DFT results

With SevenNet-l3i5 (machine-learned potential), we obtain for BaSrY4O8 (F-43m) a cell volume of 989.3 Å³ and a number of atoms in the cell of 56. Calculations on MgGeAs2 (I-42d) with r2SCAN yield a volume of the conventional unit cell (16 atoms) of 394.6 Å³.